rhombohedral SrMn2(PO4)2 (R-3, no. 148); hybrid DFT (HSE06); calculated band gap Eg: 5.70 eV
rhombohedral CsAgRu2O8 (R-3, no. 148); DFT (r2SCAN); Drude plasma energy ħΩ_p: 0.69 eV; vF,rms: 0.88 ×10⁵ m/s; bulk resistivity × electron mean free path: 95.5 ×10⁻¹⁶ Ω m²; plasma frequency along the direction where it is lowest: 0.56 eV; maximum plasma frequency: 0.75 eV; ρ0λ along the best axis: 85.0 ×10⁻¹⁶ Ω m²